Computed values

compound  space group  case  theory  result
ordered Ge0.75Si0.25O2  P3_221  at 300 K  r2SCAN meta-GGA  median free path of the heat carriers 49 nm; v_median of heat-carrying phonons 2.8 km s⁻¹; median phonon lifetime (heat-carrying modes) 17 ps
Co3Ir2  R-3m  -  r2SCAN meta-GGA  reflectance at a wavelength of 450 nm 63 %; reflectance at a wavelength of 550 nm 66 %; reflectance at a wavelength of 633 nm 70 %; reflectance at a wavelength of 650 nm 71 %
Gd2Cu2Cd  P4/mbm  -  r2SCAN meta-GGA  computed band-gap energy 0.00 eV
C7H5F2NO2  P2_12_12_1  -  r²SCAN+rVV10  N 2p PDOS per atom integrated over occupied states 3.5; centre of gravity of the occupied N 2p states with respect to the top of the valence band -5.63 eV; F 2p PDOS per atom integrated over occupied states 5.3; centre of gravity of the occupied F 2p states with respect to the top of the valence band -5.86 eV
SnP2S6  R3  on the r2SCAN+rVV10 structure  QSGW with the vertex  computed smallest direct gap 2.85 eV
(102) Tl3PmS3 surface  P2_1/m  -  r²SCAN+rVV10  γ_surf 0.24 J/m^2
ZnVAlO4  Imma  spins ferromagnetic  DFT (PBEsol)  DOS within ~0.4 eV of EF 0.346 states/eV per atom; spin polarization ratio near the Fermi energy 98.29 %; maximum site-projected spin moment 1.801 μ_B
Rb3MnH5  I4/mcm  -  r2SCAN meta-GGA  K0 15 GPa
Na2Yb2B2TeO10  P21/c  -  HSE06 hybrid DFT  computed smallest direct gap 4.86 eV
ordered BaHf0.5Ti0.5S3  Fm-3m  -  r2SCAN meta-GGA  electron DOS mass mde 1.4 m_0; effective conduction band density of states (300 K) 4.3e+19 cm^-3; splitting between the lowest and second-lowest conduction bands 0.00 eV; effective mass (holes) 0.89 m_0; density-of-states mass md* for holes 2.6 m_0; effective valence band density of states (300 K) 1.1e+20 cm^-3
wurtzite ZnO  P63mc  Sn on Zn's site next to interstitial H  HSE06 hybrid DFT  metastable (+/2+) CTL above the VBM 0.91 eV; metastable (+/2+) CTL below the CBM 1.62 eV
SrScGa  P4/nmm  -  DFT (PBEsol)  DOS within ~0.4 eV of EF 0.670 states/eV per atom; frequency of the highest optical mode at Γ in the computed cell 243.7 cm^-1
LaSc2Ga3  P4/mmm  -  PET-OMAD-S (machine-learned potential)  C44 58.08 GPa; VRH Poisson's ratio 0.325
ZrRuPt2  P4/mmm  -  r2SCAN meta-GGA  formation energy -0.84 eV per atom
ordered Mg2.5Zn0.5Al  Cmcm  -  r2SCAN meta-GGA  lightness in the CIE L*a*b* color space 95; CIE 1976 a* coordinate 0.00; CIE b* 0.00; chroma C* 0.00
Pb7Cl2F12  P-6  -  r2SCAN meta-GGA  NLO coefficient d_powder 0.26 pm/V; maximum SHG coefficient d for parallel pump and harmonic polarizations 0.38 pm/V; Miller's ratio 0.013 pm/V